Computed values

CuInC₂O₆ (space group R3̄) | PBEsol+D3(BJ) | unit-cell volume (hexagonal axes) 306.3 Å³ | number of atoms in the cell 30
LuVSe4 (space group I41/amd) | DFT (PBEsol) | conventional cell volume 622.1 Å³ | number of atoms in the cell 24 | volume per atom 25.92 Å³